Computed values

crystal	space group	system	functional	longest distance from Sc to its first shell of neighbours [Å]	mean transverse strain [%]
monoclinic Sc2In3N5	C2/m	+3% uniaxial strain along [001]	DFT (r2SCAN)	2.333	-0.560